First-principles data

1. Ni10HgAu (C2/m): PBEsol+DMFT Sommerfeld coefficient γ 234.1 mJ/(mol K²)
2. Heusler TaCo2Al, -2.25% (001) biaxial strain: PBEsol+DMFT Sommerfeld coefficient γ 22.912 mJ/(mol K²)
3. tetragonal intermetallic Ta4VFe3 (I4/mmm, tetragonal): PBEsol+DMFT Sommerfeld coefficient γ 38.136 mJ/(mol K²)
4. CoPd2Ni4 (R3m): PBEsol+DMFT Sommerfeld coefficient γ 147.63 mJ/(mol K²)